r2SCAN meta-GGA gives Bi$_{2}$O$_{5}$Sr$_{2}$ in #11 a formation enthalpy of -2.1 eV atom⁻¹.